DFT results

r2SCAN gives Ca₁₅HgO₁₆ (Im3̄m) a unit cell volume of 883.2 Å³ and a number of atoms in the cell of 64.
r2SCAN+rVV10 predicts that Rb₂NbClF₆ (Fmm2) has a unit cell volume (40 atoms) of 900.4 Å³.
PET-OMat-S (machine-learned potential) gives CeGd₂In₃ (P4/mmm) a unit cell volume of 165.0 Å³, a number of formula units Z of 1 and a volume per atom of 27.50 Å³.
PBEsol predicts that HgZnTe₂ (P4̄m2) has a unit cell volume of 124.4 Å³, a number of atoms in the cell of 4 and a volume per atom of 31.10 Å³.
r2SCAN+SOC gives K₂MgGeCl₆ (R3̄) a unit cell volume (hexagonal axes) of 780.6 Å³, a number of atoms in the cell of 30 and a volume per atom of 26.02 Å³.
PBEsol predicts that SrMg₂Hg₂ (I4/mmm) has a unit cell volume of 257.9 Å³ and a number of formula units Z of 2.
rev-vdW-DF2 predicts that TaNbPt2Pd8 (C2/m) has a unit cell volume of 369.4 Å³ and a number of formula units Z of 2.
PET-OMat-S (machine-learned potential) predicts that SnSi₃ (P3m1) has a unit cell volume of 95.72 Å³ and a number of atoms in the cell of 4.